{"compound": "anatase TiO2", "space_group": "No. 141", "system": "Ru diffusing interstitially, doubly positive", "method": "HSE06", "barrier to long-range migration in three dimensions [eV]": 1.70}
{"compound": "LaSiF7", "space_group": "No. 14", "method": "r²SCAN", "mean atomic volume [Å^3/atom]": 13.6}
{"compound": "ScNi5", "space_group": "Cmmm", "method": "r²SCAN", "unscreened free-carrier plasma energy ħω_p [eV]": 3.87, "lowest unscreened intraband plasma energy over electric-field directions [eV]": 3.19, "lowest volume plasmon energy Ep [eV]": 12.10, "−Re(ε)/Im(ε) at a wavelength of 633 nm": 0.19, "solar absorptance αs (opaque) [%]": 38, "luminous transmittance of a 10 nm thick film [%]": 21}
{"compound": "HgGe(PO4)2", "space_group": "No. 12", "method": "r²SCAN", "E_f [eV atom⁻¹]": -1.93}
{"compound": "Pt5InSi", "space_group": "P4/mmm", "system": "(112) surface", "method": "r²SCAN", "work function Φ [eV]": 5.14}
{"compound": "B2AsN", "space_group": "P-4m2", "system": "+1.5% biaxial strain in the (001) plane, other dimensions held", "method": "LDA", "wavenumber of the lowest-lying optical phonon at the Brillouin zone centre (negative if imaginary) [cm^-1]": 312.5}
{"compound": "NiGa2MoO6", "space_group": "No. 15", "method": "r2SCAN+U", "minimum Ga–O interatomic distance [Å]": 1.82, "minimum Mo–O interatomic distance [Å]": 1.98, "minimum Ni–O interatomic distance [Å]": 2.07}
{"compound": "Nb5Se4", "space_group": "I4/m", "method": "r²SCAN", "stiffness matrix element C16 [GPa]": 20.3}
{"compound": "Rh4Bi4Se3S", "space_group": "No. 146", "system": "-0.8% uniaxial strain along [11-20]", "method": "r²SCAN", "c-axis length [Å]": 11.00, "ρ [g/cc]": 10.10, "average distance from each atom to its closest neighbor [Å]": 2.571, "minimum first-shell coordination distance d_min of Se [Å]": 2.533, "longest Se–neighbour distance in the first coordination sphere [Å]": 2.743, "mean transverse strain ε_trans [%]": 0.218}
{"compound": "Ag2InAlTe4 (101)", "space_group": "No. 82", "system": "top layer Te, then In, from the bulk band edges", "method": "HSE06", "conduction band minimum below the vacuum level [eV]": 4.06}
{"compound": "GaZrF5", "space_group": "No. 14", "method": "HSE06", "calculated E_gap [eV]": 4.33}
{"compound": "Ca2CuZn2P3", "space_group": "No. 194", "system": "neutral Cu vacancy, Cu-rich", "method": "r²SCAN", "defect formation energy without geometry optimisation [eV]": 0.51}